Computed values

When Sc₂BaF₈ (#5) is calculated with DFT-r2SCAN, the elastic constant (C46) is -14.1 GPa.
We ran DFT-r2SCAN on Ag₃SrO₄ (#223) and found that its elastic constant (C11) is 179 GPa, its elastic constant (C12) is 104 GPa and its elastic constant (C44) is 31.5 GPa.
When SnLa₅Si₂ (#140) is calculated with DFT-r2SCAN, the elastic constant (C11) is 95.3 GPa, the elastic constant (C12) is 40.6 GPa, the elastic constant (C13) is 34.8 GPa, the elastic constant (C33) is 53.5 GPa, the elastic constant (C44) is 26.9 GPa and the elastic constant (C66) is 24.5 GPa.
When In₄Zn₂La₃ (#12) is calculated with DFT-r2SCAN, the elastic constant (C11) is 104 GPa, the elastic constant (C12) is 40.2 GPa, the elastic constant (C13) is 24.7 GPa, the elastic constant (C22) is 130 GPa, the elastic constant (C23) is 30.1 GPa and the elastic constant (C33) is 116 GPa.
When Ni₂DyB₂ (#15) is calculated with DFT-r2SCAN, the elastic constant (C44) is 85.4 GPa, the elastic constant (C55) is 89.9 GPa, the elastic constant (C66) is 69.4 GPa, the elastic constant (C15) is 3.0 GPa, the elastic constant (C25) is -18.0 GPa and the elastic constant (C35) is 4.8 GPa.
When SrBa₂Te₃ (#71) is calculated with r²SCAN+rVV10, the elastic constant (C44) is 12.8 GPa, the elastic constant (C55) is 36.1 GPa and the elastic constant (C66) is 12.9 GPa.
We ran r²SCAN+rVV10 on Na2GeSe3 (P21/c) and found that its elastic constant (C44) is 11.5 GPa, its elastic constant (C55) is 10.7 GPa, its elastic constant (C66) is 6.3 GPa, its elastic constant (C15) is 3.1 GPa, its elastic constant (C25) is -2.7 GPa and its elastic constant (C35) is -7.0 GPa.
We ran DFT-r2SCAN on Ga₂SeS₂ (#9) and found that its elastic constant (C46) is -0.7 GPa.
When CaSnWO6 (P-31c) is calculated with DFT-r2SCAN, the elastic constant (C11) is 246 GPa, the elastic constant (C12) is 125 GPa, the elastic constant (C13) is 58.6 GPa, the elastic constant (C33) is 105 GPa, the elastic constant (C44) is 43.2 GPa and the elastic constant (C15) is 12.2 GPa.
We ran DFT-r2SCAN on Al₃Mn₂ (#2) and found that its elastic constant (C45) is 22.8 GPa, its elastic constant (C46) is -2.8 GPa and its elastic constant (C56) is 2.8 GPa.
When SeS (C2) is calculated with r²SCAN+rVV10 and r²SCAN, the elastic constant (C44) is 3.2 GPa, the elastic constant (C55) is 14.7 GPa, the elastic constant (C66) is 4.5 GPa, the elastic constant (C15) is 1.7 GPa, the elastic constant (C25) is -1.0 GPa and the elastic constant (C35) is -0.8 GPa.
We ran DFT-r2SCAN on La4Pd3Zn (Pmm2) and found that its elastic constant (C11) is 78.2 GPa, its elastic constant (C12) is 46.8 GPa, its elastic constant (C13) is 52.9 GPa, its elastic constant (C22) is 81.6 GPa, its elastic constant (C23) is 57.6 GPa and its elastic constant (C33) is 72.8 GPa.
We ran DFT-r2SCAN on AgAsS2 (C2/c) and found that its elastic constant (C44) is 7.5 GPa, its elastic constant (C55) is 12.9 GPa, its elastic constant (C66) is 19.0 GPa, its elastic constant (C15) is -11.6 GPa, its elastic constant (C25) is -3.7 GPa and its elastic constant (C35) is -1.6 GPa.
We ran DFT-r2SCAN on SnAs2O7 (P21/c) and found that its elastic constant (C46) is 8.7 GPa.
We ran DFT-r2SCAN on Sr₆CaZrB₆O₁₈ (#148) and found that its elastic constant (C15) is 9.0 GPa.
When Ag₂P₂O₇ (#15) is calculated with DFT-r2SCAN, the elastic constant (C44) is 45.2 GPa, the elastic constant (C55) is 37.7 GPa, the elastic constant (C66) is 23.1 GPa, the elastic constant (C15) is -9.0 GPa, the elastic constant (C25) is 14.4 GPa and the elastic constant (C35) is 14.5 GPa.
We ran DFT-r2SCAN on Ni₈Ta (#139) and found that its elastic constant (C11) is 375 GPa, its elastic constant (C12) is 114 GPa, its elastic constant (C13) is 192 GPa, its elastic constant (C33) is 306 GPa, its elastic constant (C44) is 138 GPa and its elastic constant (C66) is 59.2 GPa.
When CuTiSi (#62) is calculated with DFT-r2SCAN, the elastic constant (C11) is 263 GPa, the elastic constant (C12) is 127 GPa, the elastic constant (C13) is 75.9 GPa, the elastic constant (C22) is 236 GPa, the elastic constant (C23) is 132 GPa and the elastic constant (C33) is 286 GPa.
When Y4CN (Imma) is calculated with DFT-r2SCAN, the elastic constant (C44) is 63.3 GPa, the elastic constant (C55) is 60.8 GPa and the elastic constant (C66) is 29.8 GPa.
When Y2MgCoO6 (P21/c) is calculated with r²SCAN+U, the elastic constant (C44) is 124 GPa, the elastic constant (C55) is 85.5 GPa, the elastic constant (C66) is 45.4 GPa, the elastic constant (C15) is 9.0 GPa, the elastic constant (C25) is -5.9 GPa and the elastic constant (C35) is -14.2 GPa.
When La₅LiSi₄ON₁₀ (#1) is calculated with DFT-r2SCAN, the elastic constant (C45) is -3.3 GPa, the elastic constant (C46) is 7.1 GPa and the elastic constant (C56) is 4.8 GPa.
We ran r²SCAN+rVV10 on In₂SrBa₂Sb₄ (#12) and found that its elastic constant (C11) is 55.6 GPa, its elastic constant (C12) is 22.7 GPa, its elastic constant (C13) is 15.2 GPa, its elastic constant (C22) is 59.9 GPa, its elastic constant (C23) is 34.4 GPa and its elastic constant (C33) is 54.4 GPa.
When Al₂ZnAg₃ (#59) is calculated with DFT-r2SCAN, the elastic constant (C44) is 49.4 GPa, the elastic constant (C55) is 40.8 GPa and the elastic constant (C66) is 46.5 GPa.
When C8H6Cl2HgN4 (P2/c) is calculated with r²SCAN+rVV10, the elastic constant (C44) is 4.0 GPa, the elastic constant (C55) is 14.9 GPa, the elastic constant (C66) is 2.6 GPa, the elastic constant (C15) is 5.9 GPa, the elastic constant (C25) is 1.1 GPa and the elastic constant (C35) is 2.1 GPa.